glassy Nb-Si-O (cation ratio Nb:Si = 55:45) by r2SCAN+rVV10 (remark: a learned potential made the glass; the cells have voids; this method failed its lab check; its conductivities tend to be low) -> Allen-Feldman thermal conductivity (100 K) 0.370 W/(m K), Allen-Feldman thermal conductivity (150 K) 0.495 W/(m K), Allen-Feldman thermal conductivity (200 K) 0.580 W/(m K), Allen-Feldman thermal conductivity (250 K) 0.643 W/(m K), Allen-Feldman thermal conductivity (400 K) 0.757 W/(m K), Allen-Feldman thermal conductivity (500 K) 0.798 W/(m K)
glassy Al₂₉.₆Hf₉.₉O₅₃.₃N₇.₃ by r2SCAN+rVV10 (remark: a learned potential made the glass; this method failed its lab check; its conductivities tend to be low) -> Allen-Feldman thermal conductivity (600 K) 1.30 W/(m K)
amorphous C57N19Si16B8 at 2.788 g/cm³ by r2SCAN+rVV10 (remark: a learned potential made the glass; the alloy has partly unmixed; this method failed its lab check; its conductivities tend to be low) -> Allen-Feldman thermal conductivity (600 K) 2.18 W/(m K)
glassy Bi-doped Ta₂O₅ (17 cation % Bi) by r2SCAN+rVV10 (remark: a learned potential made the glass; this method failed its lab check; its conductivities tend to be low) -> Allen-Feldman thermal conductivity (100 K) 0.332 W/(m K), Allen-Feldman thermal conductivity (150 K) 0.444 W/(m K), Allen-Feldman thermal conductivity (200 K) 0.525 W/(m K), Allen-Feldman thermal conductivity (250 K) 0.585 W/(m K), Allen-Feldman thermal conductivity (400 K) 0.690 W/(m K), Allen-Feldman thermal conductivity (500 K) 0.724 W/(m K)